Simulation summary

Rb3NbSeSTe2 (space group No. 8) | HSE06 | mean shortest distance from Se to any other atom 2.376 Å | mean shortest distance from S to any other atom 2.226 Å